Within r²SCAN, a-ZrO2-Al2O3 (27.4 mol% Al2O3, balance ZrO2) (remark: a learned potential made the glass) is found to have a static dielectric constant ε0 of 17.565.
a-Al0.52Si0.48OxNy (N/(N+O) = 0.24) was studied in r²SCAN (remark: a learned potential made the glass), where its static dielectric constant ε0 equals 7.730.
amorphous ZrO2-doped In2O3 (9.5 mol% ZrO2) was studied in r²SCAN (remark: a learned potential made the glass), where its static dielectric constant ε0 equals 17.487.
a-Hf0.56Si0.38Al0.06OxNy (N/(N+O) = 0.43) was studied in r²SCAN (remark: a learned potential made the glass), where its static dielectric constant ε0 equals 15.140.